DFT results

formula, symmetry, system, functional, remark, result
K₂Li₂PbO₄, C2/m, -, DFT (r2SCAN), -, mean electron mass 0.51 m_e
Ta3W2Os, Cmmm, -, "the bands' velocities (r2SCAN, with PBEsol's spin-orbit correction)", -, "plasma energy in r2SCAN, with any correction for spin-orbit coupling 4.91 eV"
Y₃Al₂Sn₄, C2/m, -, DFT (r2SCAN), -, permittivity at 633 nm (ε1) 7.0; permittivity at 633 nm (ε2) 24
NaCaLaBr₆, P3, "-2.25% biaxial strain parallel to (112̄0), zero out-of-plane strain", DFT (r2SCAN), without LO-TO splitting, top optical phonon 163 cm-1
Np(P₂S₆)₂, I4₁/a, "(110)-oriented surface, S termination above 2 S, S, P, P and S", DFT (r2SCAN), -, surface energy 0.18 J/m2
BaCdOS, P63mc, -, DFT (r2SCAN), -, elastic constant (C11) 93.3 GPa; elastic constant (C12) 49.6 GPa; elastic constant (C13) 40.9 GPa; elastic constant (C33) 66.3 GPa; elastic constant (C44) 24.7 GPa
Ti₃Pd₅, Ibam, -, DFT (r2SCAN), -, nearest neighbours (Ti–Pd) 2.61 Å
Ta3Mo2B6, Cmmm, -, DFT (r2SCAN), -, bulk modulus 314 GPa
Fr₂BeH₄, Pnma, -, DFT (r2SCAN), -, energy above hull 0.0 meV/atom; density 5.27 g/cm³; formation energy with spin-orbit coupling -0.334 eV/atom
SnVO₂, R3̄m, "(101̄1)-oriented surface, Sn termination above O", DFT (r2SCAN), -, work function 3.74 eV
C₃H₉Cl₂N₅, P1̄, -, r2SCAN+rVV10 shifted to the HSE06 gap, -, onset of direct absorption at 1 per μm 5.04 eV; theoretical onset above band gap 0.04 eV; onset of direct absorption at 10 per μm 5.05 eV; direct absorption at 589 nm 0.00 per μm; efficiency of an ideal solar cell 0.5 μm thick by direct absorption 0.0 %
InSnO2F, P4mm, 119Sn Mössbauer spectrum, r2SCAN+rVV10, -, isomer shift against CaSnO3 or SnO2 (Sn) 3.28 mm/s; quadrupole splitting (Sn) 1.23 mm/s; field gradient Vzz (Sn) -14.9 ×10²¹ V/m²; field gradient's asymmetry (Sn) 0.00
HfMoP, P6̄2m, -, DFT (r2SCAN), -, field gradient Vzz (Hf) 13.2 ×10²¹ V/m²; field gradient's asymmetry (Hf) 0.79; quadrupole coupling size (Hf) 1079 MHz; highest NQR line (Hf) 216 MHz; field gradient Vzz (Mo) 4.05 ×10²¹ V/m²; field gradient's asymmetry (Mo) 0.33
cubic perovskite neodymium aluminate, -, -, hybrid DFT (HSE06), 4f levels left out, theoretical least direct gap 4.80 eV
ordered Ga₀.₅Al₀.₅P, R3m, calculated at 300 K, DFT (r2SCAN), -, cubic forces at classical thermal displacements percent of harmonic 16; four phonon percent of heat carrying phonons scattering 6; tunnelling percent of conductivity 0.00
Li4Ga3Si3O12Br, P-43n, "(110) surface, ending in half a plane of Li2Br over O, from the bulk band edges", hybrid DFT (HSE06), -, surface electron affinity 2.98 eV